| Compound | Symmetry | Theory | Remark | Result |
|---|---|---|---|---|
| NdAgSb2 | P4/nmm, tetragonal | r2SCAN+rVV10 | 4f moments left out | magnetic moment per formula unit 0.00 μB |
| Co2GeS4 | I-42m, tetragonal | r²SCAN | - | total magnetic moment 0.00 μB per formula unit |
| Ni7Ag4 | C2/m | r²SCAN | another spin order may be lower | magnetic moment 4.13 μB/formula unit |
| CrV(BO3)2 | R-3, rhombohedral | HSE06 | - | total spin moment 5.0 μB per formula unit |
| MgPd2Zn | Fm-3m | r²SCAN | - | magnetic moment 0.00 μB per formula unit |
| FeIr3 | Pmmm, orthorhombic | r²SCAN | - | net magnetic moment 0.00 μB per formula unit |
| Sc3Fe7B2 | P6_3/mmc, hexagonal | r²SCAN | - | total spin moment per formula unit 12.73 μB |
| ZnNi4O6 | Cmcm | r²SCAN | - | total magnetic moment per formula unit 0.00 μB |
| Co6AlGe | P4/mmm, tetragonal | r²SCAN | - | net moment 9.19 μB/formula unit |
| La2Co3Ni | R-3m, rhombohedral | r²SCAN | doubtful: it relaxed to a cell whose proportions differ from the given one's by over 8%; other calculations of this phase find no net moment | net moment m per formula unit 3.01 μ_B |
| RbPb2Ta3O10 | Amm2, orthorhombic | r²SCAN | - | total spin moment 0.00 μB per formula unit |
| corundum V2O3 | R-3c, rhombohedral | PBE | other calculations of this phase find no net moment | magnetic moment per formula unit 2.26 μB |